{"compound": "Ga2SeS", "space_group": "P2/m", "system": "+0.5% uniaxial strain along [010]", "method": "PBEsol", "volume [Å³ per atom]": 21.1}
{"compound": "MgTeMoO6", "space_group": "P21212", "system": "biaxial ε_∥ = +2%, (001) plane", "method": "DD-r2SCANH", "calculated smallest direct gap [eV]": 5.009}
{"compound": "C20H16MnN6O10", "space_group": "P-1", "method": "r2SCAN+rVV10", "site moments (Mn) [μB]": 4.20}
{"compound": "HfZr12In3", "space_group": "P4/mmm", "method": "r²SCAN", "field gradient Vzz (Hf) [×10²¹ V/m²]": -10.3, "field gradient's asymmetry (Hf)": 0.00, "quadrupole coupling size (Hf) [MHz]": 842, "highest NQR line (Hf) [MHz]": 181}